rev-vdW-DF2 run on Nb3S2 (space group I4/mmm) finished: calculated band gap = 0.00 eV
HISS run on Y2ZnAl6 (space group C2/m) finished: calculated band gap = 0.00 eV
SCAN run on NbHf2SiC4 (space group P3m1) (remark: doubtful: it includes the strain energy of another functional's geometry) finished: formation energy = -0.18 eV/atom
MACE-MPA-0 (machine-learned potential) run on tetragonal FeCo2Ir2ZnGa2 (space group P4mm) finished: volume = 13.0 Å³/atom
r2SCAN+rVV10 run on a-TaNbTiOx (Ta:Nb:Ti = 57:25:18) (remark: a learned potential made the glass) finished: density = 5.993 g/cm³, Young's modulus = 84.403 GPa, mean coordination of the cations = 5.526, mean bond length = 1.940 Å, formation energy = -3.011 eV/atom
PBE0 run on C1b MnNiSb finished: net magnetic moment = 1.36 μB/atom; vs experiment: saturation moment per atom = 1.3 μB (C1b)
r2SCAN run on triclinic Sr3Ti2Si(BO3)6 (space group P-1) finished: formation energy = -3.00 eV/atom
r2SCAN+rVV10 run on monoclinic CaSc2Te4 (space group P2/m), T/K = 300 finished: median speed (heat carriers along the worst direction) = 1.1 km/s, median lifetime (heat carriers along the worst direction) = 20 ps
r2SCAN run on Cu2TiS3 (space group C2/m) finished: elastic constant (C46) = 0.6 GPa
MS1 run on tetragonal CaIr2SiGe (space group I4mm), (100) plane strained biaxially by +1% finished: density of states within about 0.2 eV of the Fermi level = 0.263 states/eV per atom, energy relative to the unstrained cell = 2.840 meV/atom, mean in-plane stress, positive in tension = 2.595 GPa
RPA@r2SCAN run on orthorhombic TiMoSi2 (space group Pmm2) (remark: doubtful: it includes the strain energy of another functional's geometry) finished: formation energy = -0.32 eV/atom
r2SCAN run on tetragonal K2TeO2F4 (space group I4/m) finished: shear modulus (Hill average) = 8.31 GPa, Young's modulus (Hill average) = 21.81 GPa, elastic constant C11 = 30.30 GPa, elastic constant C12 = 12.28 GPa, elastic constant C13 = 13.25 GPa
r2SCAN+rVV10 run on triclinic C9H10N4S2 (space group P-1) finished: shear modulus = 4.9 GPa, Young's modulus = 12.9 GPa, Poisson ratio = 0.31, density = 1.54 g/cm³, hydrostatic bulk modulus = 10.8 GPa, universal anisotropy index = 3.2
r2SCAN run on Mg7Au2In (space group I4/mmm) (remark: metallic, and in good metals electrons carry most of the heat) finished: bulk over shear modulus = 1.95, longitudinal sound speed = 4.22 km/s, transverse sound speed = 2.33 km/s, mean sound speed = 2.60 km/s, Debye temperature = 277 K, minimum lattice thermal conductivity = 0.64 W/(m K)
r2SCAN+U run on triclinic InV3O8 (space group P1) finished: bulk modulus = 139 GPa
r2SCAN with HSE06 band edges run on α-NdB3O6, Be(B), site multiplicity 4, Wyckoff letter e, coordinates 0 0.78 0.25 (remark: further charges may be stable) finished: zero phonon line (electron capture at charge 0) = 6.06 eV, relaxation energy (electron capture at charge 0) = 1.18 eV, mean phonon energy (electron capture at charge 0) = 104 meV, lower bound on the Huang Rhys factor (electron capture at charge 0) = 11.4, classical barrier to nonradiative capture (electron capture at charge 0) = 5.04 eV, emission peak if radiative (electron capture at charge 0) = 4.88 eV
GAM run on tetragonal Sr6CTeCl6 (space group P4/mmm) finished: volume = 32.7 Å³/atom
r2SCAN run on rocksalt RaO, La(Ra), on 1 of 16 sublattice sites (remark: doubtful) finished: substitution energy = -1.02 eV
DD-r2SCANH run on orthorhombic ordered CdSe0.75Te0.25 (space group Amm2) finished: calculated widest gap near the Fermi level = 1.481 eV, calculated gap between filled and empty levels = 1.481 eV
r2SCAN+D3(BJ) run on ScSb2Se2S2Br (space group C2/m), -1% uniaxial strain along [010] finished: volume = 25.0 Å³/atom
r2SCAN run on Ca3Sc2Ge3O12 (space group Ia-3d), at 600 K finished: isotopically pure lattice thermal conductivity = 3.1 W/(m K), isochoric heat capacity = 3.11 MJ/(m³ K), heat capacity weighted anharmonic linewidth percent of frequency = 3.3, cubic forces at classical thermal displacements percent of harmonic = 22
r2SCAN+SOC run on IrIn (space group C2/m), (010) surface, 4.4 Å film finished: density of states within about 0.2 eV of the Fermi level = 0.761 states/eV per atom
MS2 run on orthorhombic NbW (space group Cmmm) finished: density of states within about 0.4 eV of the Fermi level = 0.724 states/eV per atom
r2SCAN+rVV10 run on RbLaHgTe3 (space group Cmcm) finished: hole mass (along a) = 0.26 m_e, hole mass (along b) = 1.6 m_e, hole mass (along c) = 2.1 m_e